Compound, Symmetry, System, Method, Remark, Result, expt.
Ba2Au6ZnBi, "C2/m, #12", -, DFT (r2SCAN), -, plasma frequency 3.38 eV; Fermi-surface rms average of vF 5.97 ×10⁵ m/s; resistivity–mean free path product (ρλ) 28.4 ×10⁻¹⁶ Ω m²; lowest free-carrier plasma energy 2.01 eV; highest plasma frequency ωp in any direction 4.21 eV; product of resistivity and electron mean free path along the most favourable axis 19.3 ×10⁻¹⁶ Ω m², -
Zn2GeF6, "P-31m, #162", electrons, HSE06+SOC, -, "S (300 K, doping 1e+18 cm⁻³) -437 uV/K; S (300 K, doping 1e+19 cm⁻³) -244 uV/K; S (300 K, doping 1e+20 cm⁻³) -86 uV/K; S (300 K, doping 1e+21 cm⁻³) -22 uV/K", -
ZrS2, "R-3m, #166", -, PBEsol on HSE06 bands+SOC, -, "μh (⊥ c, 300 K) 10.64 cm²/Vs; hole mobility along the c axis at 300 K 48.38 cm²/Vs; mean mobility of holes parallel to the strained plane at 300 K 10.64 cm²/Vs; μh,⊥ (⊥ to strained plane, T = 300 K) 48.38 cm²/Vs", -
SnO, "P2_1/c, #14", -, r2SCAN+rVV10, -, G 20 GPa; modulus of elasticity in tension 46 GPa, -
"amorphous zinc tin zirconium indium oxide (Sn/(Zn+Sn+Zr+In) = 0.31, Zr/(Zn+Sn+Zr+In) = 0.22, In/(Zn+Sn+Zr+In) = 0.05)", -, -, r2SCAN+rVV10, a learned potential made the glass; this method failed its lab check; its conductivities tend to be low, "thermal conductivity (Allen-Feldman, 600 K) 0.997 W/(m·K)", -
MgCdZn2O4, "Pm, #6", +2% (010) biaxial strain, DFT (PBEsol), -, unit-cell parameter a 5.438 Å; unit-cell parameter b 3.243 Å; unit-cell parameter c 5.936 Å; ρ 5.258 g/cm3; mean nearest-neighbour distance 2.002 Å; min. Mg–1NN distance 1.942 Å, -
Y3AuZn3, Imm2, -, DFT (r2SCAN), -, ρλ along the worst axis 46.9 ×10⁻¹⁶ Ω m²; current spin polarisation P 9 %, -
filled skutterudite CeFe4P12, -, -, DFT (PBE), -, unit-cell parameter a 7.787 Å, "a = 7.792 Å (filled skutterudite, X-ray diffraction)"
Ba3Sb2O7, "I4/mmm, #139", -, DFT (r2SCAN), -, lightness (L*) 25; a* -6; b* -20; C* value in CIELAB color space 21, -
Ra2HfSe4, "I4/mmm, #139", -, r2SCAN+rVV10, -, "hole effective mass mh* in the (001) plane 0.76 m_e; m*h,∥c 1.1 m_e", -
Bi(01-12)–monolayer α-In2Se3 (octahedral In down) interface, -, -, r2SCAN+rVV10 with HSE06 band edges, "this method failed a lab check: a barrier's change between two contacts, against spectra", barrier height ΦBn -0.424 eV; barrier height ΦBp 1.961 eV, -
Y3InBi4, "Pm-3m, #221", -, DFT (r2SCAN), -, G 25 GPa; modulus of elasticity in tension 65 GPa, -
Sr3Ta6Si4O26, "P-62m, #189", holes, HSE06+SOC, "The holes are so heavy that they may hop rather than move in bands, which the calculation assumes", "S (300 K, doping 1e+18 cm⁻³) 788 uV/K; S (300 K, doping 1e+19 cm⁻³) 589 uV/K; S (300 K, doping 1e+20 cm⁻³) 390 uV/K; S (300 K, doping 1e+21 cm⁻³) 184 uV/K", -
Rb2SnP2, "Ibam, #72", -, r2SCAN+rVV10, -, formation energy -0.48 eV/atom, -
FeRh4Zn2In, P4/mmm, -, DFT (r2SCAN), -, electric field gradient Vzz at Fe -0.90 ×10²¹ V/m²; η of the EFG at Fe 0.00; electric field gradient Vzz at Rh 0.69 ×10²¹ V/m²; η of the EFG at Rh 0.93; electric field gradient Vzz at In 0.04 ×10²¹ V/m², -
monoclinic double perovskite Sr2CaMoO6, -, molybdenum-on-calcium antisite defect, r2SCAN with HSE06 band edges, further charges may be stable, (4+/3+) CTL above the VBM 2.87 eV; (4+/3+) CTL below the CBM 0.91 eV, -